Within r²SCAN+U, orthorhombic MnAl$_2$TeO$_8$ (space group No. 65) (calculated at 600 K) is found to have a frequency below which phonons contribute 50% of κ$_L$ in 100 nm grains of 163 1/cm and a frequency below which phonons contribute 90% of κ$_L$ in 100 nm grains of 425 1/cm.

cubic Co$_2$MnSe$_4$ (space group No. 227) (calculated at 300 K) was studied in r2SCAN, where its frequency below which phonons contribute 50% of κ$_L$ in 100 nm grains equals 65 1/cm and its frequency below which phonons contribute 90% of κ$_L$ in 100 nm grains equals 153 1/cm.

Within r²SCAN+rVV10, rhombohedral Bi$_2$MgTe$_4$ (space group No. 166) (calculated at 300 K) is found to have a frequency below which phonons contribute 50% of κ$_L$ in 100 nm grains of 39 1/cm and a frequency below which phonons contribute 90% of κ$_L$ in 100 nm grains of 87 1/cm.

hexagonal SrCdOS (space group No. 186) (calculated at 300 K) was studied in r2SCAN, where its frequency below which phonons contribute 50% of κ$_L$ in 100 nm grains equals 72 1/cm and its frequency below which phonons contribute 90% of κ$_L$ in 100 nm grains equals 177 1/cm.

orthorhombic ordered MgTe$_{0.75}$S$_{0.25}$ (space group No. 25) (calculated at 300 K) was studied in r²SCAN+rVV10, where its frequency below which phonons contribute 50% of κ$_L$ in 100 nm grains equals 49 1/cm and its frequency below which phonons contribute 90% of κ$_L$ in 100 nm grains equals 103 1/cm.

Within r2SCAN, monoclinic LuYO$_2$(O$_2$) (space group No. 8) (calculated at 600 K) is found to have a frequency below which phonons contribute 50% of κ$_L$ in 100 nm grains of 94 1/cm and a frequency below which phonons contribute 90% of κ$_L$ in 100 nm grains of 230 1/cm.

Within r²SCAN+rVV10, monoclinic ordered Cd$_{0.5}$Zn$_{0.5}$Te (space group No. 8) (calculated at 300 K) is found to have a frequency below which phonons contribute 50% of κ$_L$ in 100 nm grains of 40 1/cm and a frequency below which phonons contribute 90% of κ$_L$ in 100 nm grains of 90 1/cm.

WCl3 (space group P1) (at 300 K) was studied in r²SCAN+U+rVV10, where its frequency below which phonons contribute 50% of κ$_L$ in 100 nm grains equals 25 1/cm and its frequency below which phonons contribute 90% of κ$_L$ in 100 nm grains equals 39 1/cm.